Simulation summary

[r²SCAN+rVV10] CaZnSe2 (P-4m2): electrons' least distance to the next band, among the states near their edge = 0.99 eV, electron mass in the lightest direction = 0.21 mₑ, electron mass in the heaviest direction = 0.25 mₑ, distance from the electrons' edge to the other spin's = 0.00 eV, electrons' distance to the next band at their edge = 1.05 eV, holes' least distance to the next band, among the states near their edge = 0.00 eV